First-principles data

compound	space group	method	remark	total spin moment per formula unit [μB]
Au3Mn2	#139	PBEsol+SOC	not the ground state	8.04